Calculated properties

According to r²SCAN, SiO2 in C222_1 has a volume of the unit cell (Z = 8) of 358.4 Å³.
According to r²SCAN, ZrCr3Ge2 in P63/mmc has a unit-cell volume of 187.8 Å³, a number of formula units Z of 2 and a volume per atom of 15.65 Å³.
According to BEEF-vdW, AlGa5N4Sb2 in P3m1 has a unit cell volume (12 atoms) of 208.2 Å³ and a volume per atom of 17.35 Å³.
According to PBE+D3(BJ), Bi2Sb2SeS3Te2 in Pm has a volume of the conventional unit cell of 275.8 Å³ and a number of atoms in the cell of 10.
At the PET-OMAD-S+D3(BJ) (machine-learned potential) level, Mo2WS2Se4 in Cm shows a unit cell volume (Z = 2) of 322.2 Å³.
According to r²SCAN, CuRhZr4 in Cmmm has a unit cell volume (12 atoms) of 231.5 Å³ and a volume per atom of 19.29 Å³.
According to r²SCAN+rVV10, LaAtCl2 in P2_1/m has a cell volume V (8 atoms) of 241.9 Å³.
At the GGA-PBE level, Ni5Mo3B2 in P4/mbm shows a unit cell volume of 224.2 Å³ and a number of formula units Z of 2.
According to GGA-PBEsol, PbCsI2Br in Cmc2_1 has a cell volume (20 atoms) of 833.2 Å³.
At the r²SCAN+D4 level, GaSbH2Cl2 in Imm2 shows a unit cell volume of 291.4 Å³ and a number of formula units Z of 2.
According to r²SCAN, CuPt4NiFe2 in P4mm has a unit-cell volume of 108.9 Å³, a number of atoms in the cell of 8 and a volume per atom of 13.61 Å³.
At the MACE-MPA-0 (machine-learned potential) level, La2CaGeO6 in R-3 shows a conventional cell volume (hexagonal axes, 30 atoms) of 404.3 Å³.
At the HSE level, HfSi2GeO8 in Cmm2 shows a conventional cell volume (Z = 2) of 223.0 Å³.
According to r²SCAN, Nb2TaHfC3N in P4/mmm has a cell volume of 90.80 Å³, a number of formula units Z of 1 and a volume per atom of 11.35 Å³.
At the HSE level, SnCrAsO6 in P4_2nm shows a unit cell volume (18 atoms) of 184.3 Å³ and a volume per atom of 10.24 Å³.
At the r²SCAN level, CaGdTl2 in Fm-3m shows a unit cell volume (Z = 4) of 451.7 Å³.
At the PET-OMat-S (machine-learned potential) level, Al2NiNb in P4/mmm shows a cell volume of 57.51 Å³, a number of atoms in the cell of 4 and a volume per atom of 14.38 Å³.
According to SevenNet-l3i5 (machine-learned potential), NbMo3N4 in Pm-3m has a cell volume (Z = 1) of 83.73 Å³.
According to GGA-PBEsol, W in Im-3m has a conventional cell volume (2 atoms) of 31.36 Å³.
According to r²SCAN+D3(BJ), Ru7Ti in P-6m2 has a unit cell volume (8 atoms) of 109.0 Å³ and a volume per atom of 13.62 Å³.
According to LDA, InLaSe2 in P2_1/m has a unit cell volume (Z = 2) of 203.3 Å³.
According to GGA-PBEsol, BeGeAs2 in I-42d has a unit cell volume of 314.3 Å³, a number of formula units Z of 4 and a volume per atom of 19.65 Å³.
According to r²SCAN, Cr2Ru5Rh5 in P-4m2 has a unit cell volume of 159.7 Å³ and a number of atoms in the cell of 12.
According to r²SCAN+rVV10, Se2Br in C2/m has a volume of the unit cell of 333.5 Å³ and a number of atoms in the cell of 12.
At the GGA-PBEsol level, AlRbPH in P6_3mc shows a volume of the unit cell (8 atoms) of 170.6 Å³.
According to AM05, ZnPbH4 in P4/mmm (remark: doubtful: it relaxed to a cell whose proportions differ from the given one's by over 8%) has a unit cell volume (Z = 1) of 63.02 Å³ and a volume per atom of 10.50 Å³.
According to r²SCAN, Mn13Si2 in P-1 has a unit cell volume (15 atoms) of 196.8 Å³.
According to r²SCAN, Al3Ni2Fe in P-3m1 has a unit cell volume of 70.98 Å³ and a number of atoms in the cell of 6.
At the r²SCAN level, Pa2MnBiO8 in I-4 shows a volume of the conventional unit cell of 317.8 Å³ and a number of atoms in the cell of 24.
At the r²SCAN+U level, ThScMnO5 in P-1 shows a unit-cell volume of 990.4 Å³ and a number of atoms in the cell of 80.
According to r²SCAN+rVV10, MoCu3Te4 in P-43m has a unit-cell volume (8 atoms) of 202.4 Å³.
According to rVV10, ScInS3 in P21/m has a conventional cell volume of 250.5 Å³, a number of atoms in the cell of 10 and a volume per atom of 25.05 Å³.